DFT results

Crystal  Space group  Case  Functional  Remark  Result
Ca2SeF2  P-3m1  in the Ca2SF2 lattice  PBEsol  doubtful  hole effective mass (harmonic mean over directions) 0.826 m_e
BaIr2Pd  R3m  -  HSE06  -  density of electronic states g(E) within roughly 0.2 eV on either side of the Fermi level 0.765 states/eV per atom; mean Fermi speed 3.184 10⁵ m/s
ordered K0.75Na0.25Br  Cmmm  -  r2SCAN+rVV10  -  ⟨V_Bader⟩(K) 21.4 Å^3; ⟨V_Bader⟩(Na) 10.5 Å^3; ⟨V_Bader⟩(Br) 46.5 Å^3
Sn4Cu2Ni  C2/m  uniaxial strain ε = +1% along [001]  PET-OMat-S (machine-learned potential)  -  lowest optical phonon frequency at Γ (imaginary shown as negative) 47.58 cm^-1
Ni2CrSe4  P-1  -  r2SCAN  -  electric field gradient (EFG) V_zz at nickel nuclei 3.97 ×10²¹ V/m²; EFG asymmetry (Ni) 0.13; Ni quadrupolar coupling magnitude 15.5 MHz; highest NQR transition frequency for Ni 7.80 MHz; electric field gradient (EFG) V_zz at chromium nuclei -0.96 ×10²¹ V/m²; EFG asymmetry (Cr) 0.48
YLaO3  P21/m  n-type carriers  r2SCAN + SOC  -  thermoelectric power at 300 K and a carrier density of 1e+18 cm⁻³ -439 uV/K; thermoelectric power at 300 K and a carrier density of 1e+19 cm⁻³ -246 uV/K; thermoelectric power at 300 K and a carrier density of 1e+20 cm⁻³ -88 uV/K; thermoelectric power at 300 K and a carrier density of 1e+21 cm⁻³ -20 uV/K
Sn3SeS3Te2  P3m1  -  HSE06+D3(BJ)  doubtful: it includes the strain energy of another functional's geometry  formation energy from the elements -0.34 eV/atom
AlLaO3  Cmcm  V_{Al} center, 4c site (0, 0.41, 0.25), most favorable growth conditions for this defect  r2SCAN with HSE06 band edges  -  ΔE_f(q = -3) with the Fermi energy at the VBM 11.24 eV
Ga3Ag7  C2/m  -  r2SCAN  -  cell volume per atom 16.9 Å3/atom
ZrSe2  P21/m  temperature: 600 K  r2SCAN  -  phonon thermal conductivity 2.6 W m-1 K-1; isotopically pure κ_ph 2.7 W m-1 K-1; polycrystalline lattice thermal conductivity (100 nm grain size) 2.0 W m-1 K-1; phononic thermal diffusivity 1.5 mm²/s; heat capacity at constant volume (C_v) 1.73 MJ/(m³ K); heat-capacity-weighted mean anharmonic linewidth relative to frequency (%) 2.7
Ba2CuGe2O7  P-421m  -  r2SCAN  -  modulus of elasticity in shear 34.8 GPa; E-modulus 91.5 GPa; transverse contraction ratio 0.32; theoretical density 5.04 g/cc; bulk modulus 81.5 GPa; universal anisotropy 0.18
VRu2Zn  P4/mmm  -  PBEsol  -  formation energy from the elements -0.22 eV/atom